First-principles data

- monoclinic Au6Ca5Ba [P2/m, No. 10]: r2SCAN cell volume per atom 24.8 Å^3/atom
- rhombohedral MgRbK3P2 [R3m, No. 160]: PET-MAD-S 1.6 (machine-learned potential) E_f -0.47 eV atom⁻¹